{"compound": "S₀.₄₉₄Se₀.₂₆₆Si₀.₁₆Ge₀.₀₈ glass", "method": "DFT-HSE06", "remark": "a learned potential made the glass", "theoretical energy gap excluding band tails [eV]": 3.142}